Calculated properties

crystal & symmetry & system & method & third-order force as a percentage of the second-order force for classical thermal displacements & four-phonon scattering as a percentage of all scattering of heat-carrying phonons & Wigner coherence term as a percentage of total κL \\
\hline
SrCoAs2O7 & P21/c & at 600 K & r2SCAN+U & 23 & 14 & 37 \\